Calculated properties

[Stillinger-Weber (force field)] Zn7Se2Te5 [R3m]: single-crystal elastic constant C44 = 24.31 GPa, ν (Hill average) = 0.322, isotropic aggregate VP = 4.288 km/s, aggregate shear-wave velocity VS = 2.197 km/s, θD^el = 245.1 K
[r2SCAN+rVV10] Pnma Cr3C(010)/P42/mnm GeO2(101) junction (remark: this method failed a lab check: work of separation): work of separation per unit area = 5.07 J m-2